According to Boltzmann equation in r²SCAN, YAG (Y3Al5O12) (Ia-3d) has a coherence fraction κC/(κP + κC) at 300 K from r2SCAN BTE calculations of 11.40 %, a max/min LTC anisotropy at 300 K (DFT-r2SCAN + BTE) of 1.00, a smallest principal value of the lattice thermal conductivity tensor at 300 K from the Boltzmann transport equation with r²SCAN of 9.63 W/(m K), a mean relative spectral width of the phonon modes at 300 K from Boltzmann transport theory at the r²SCAN level of 1.25 % and a r²SCAN-calculated mean κph at 300 K of 9.63 W/(m K). Measurements on it find a thermal conductivity of 13 W/(m K) (undoped host).